Simulation summary

At the r²SCAN level, TlPu(SO4)2 (space group C2/m, monoclinic) shows an E_f of -1.94 eV atom⁻¹.
At the HSE06 level, HfFe4Au (space group F-43m) shows an E_f of -0.12 eV atom⁻¹.
At the GGA-PBEsol level, CdAl4As4Te (space group R3m) shows an E_f of -0.37 eV atom⁻¹.
According to r²SCAN, Sc2InB2 (space group Cmmm, orthorhombic) has an E_f of -0.67 eV atom⁻¹.